Calculations on Ca2Cu5Si3 [Ibam] with DFT-r2SCAN yield a hyperbolic spectral bandwidth Δ(ħω) of 0.00 eV and an interband ε_2 averaged over 800–2500 nm of 48.

Calculations on Cu5Si2 (copper silicide) [Cmcm] with DFT-r2SCAN yield a hyperbolic spectral bandwidth Δ(ħω) of 0.00 eV and an interband ε_2 averaged over 800–2500 nm of 30.

Calculations on intermetallic Ba2Au2In [C2/c] with DFT-r2SCAN yield a hyperbolic spectral bandwidth Δ(ħω) of 0.00 eV and an interband ε_2 averaged over 800–2500 nm of 37.

With DFT-r2SCAN, we obtain for AlSb2O6 [P321] a hyperbolic spectral bandwidth Δ(ħω) of 0.22 eV and an interband ε_2 averaged over 800–2500 nm of 1.6.

Calculations on intermetallic Ta4Ir [I4/m] with DFT-r2SCAN yield a hyperbolic spectral bandwidth Δ(ħω) of 0.00 eV and an interband ε_2 averaged over 800–2500 nm of 58.

Calculations on AuNb2Te4 (gold niobium telluride) [P3m1] with r²SCAN+rVV10 yield a hyperbolic spectral bandwidth Δ(ħω) of 0.00 eV and an interband ε_2 averaged over 800–2500 nm of 4.1.

Calculations on Sr2AuSn [P21/m] with DFT-r2SCAN yield a hyperbolic spectral bandwidth Δ(ħω) of 0.23 eV and an interband ε_2 averaged over 800–2500 nm of 15.

Calculations on Sc4CoRhCu2 [R-3m] with DFT-r2SCAN yield a hyperbolic spectral bandwidth Δ(ħω) of 0.00 eV and an interband ε_2 averaged over 800–2500 nm of 28.

Calculations on Sc3Cu8In [P3m1] with DFT-r2SCAN yield a hyperbolic spectral bandwidth Δ(ħω) of 0.00 eV and an interband ε_2 averaged over 800–2500 nm of 52.

Calculations on intermetallic ScIn2 [Cmmm] with DFT-r2SCAN yield a hyperbolic spectral bandwidth Δ(ħω) of 0.00 eV and an interband ε_2 averaged over 800–2500 nm of 41.

Calculations on Pr2Rh3Ge (praseodymium rhodium germanide) [R-3m] with DFT-r2SCAN yield a hyperbolic spectral bandwidth Δ(ħω) of 0.00 eV and an interband ε_2 averaged over 800–2500 nm of 37.

Calculations on intermetallic Y2Ni4PdGa3 [P-4m2] with DFT-r2SCAN yield a hyperbolic spectral bandwidth Δ(ħω) of 0.00 eV and an interband ε_2 averaged over 800–2500 nm of 43.

With r²SCAN+rVV10, we obtain for ordered Sr0.5Ca0.5YTe2 [P2/m] a hyperbolic spectral bandwidth Δ(ħω) of 0.00 eV and an interband ε_2 averaged over 800–2500 nm of 2.9.

Calculations on SrNiCu2 [R-3m] with DFT-r2SCAN yield a hyperbolic spectral bandwidth Δ(ħω) of 0.00 eV and an interband ε_2 averaged over 800–2500 nm of 17.

Calculations on La6RuAu5 [Immm] with DFT-r2SCAN yield a hyperbolic spectral bandwidth Δ(ħω) of 0.00 eV and an interband ε_2 averaged over 800–2500 nm of 27.

With DFT-r2SCAN, we obtain for intermetallic TiNi2Cu [I4/mmm] a hyperbolic spectral bandwidth Δ(ħω) of 0.03 eV and an interband ε_2 averaged over 800–2500 nm of 22.